According to DFT (r2SCAN), orthorhombic tin monosulfide (space group Pnma) (at 4.5 GPa) has a longest Sn–neighbour distance in the first coordination sphere of 2.636 Å and a volumetric strain of -11.32 %.